Calculated properties

According to r2SCAN+rVV10, P3221 SiO2(01-11) on F-43m CdS(110) has a d_min (film–substrate) of 2.03 angstrom.
At the r2SCAN+rVV10 level, Fm-3m Al(111) on P-3m1 SrMg2Bi2(0001) shows a d_min (film–substrate) of 2.82 angstrom and a dipole-induced potential shift at the interface of 0.632 eV.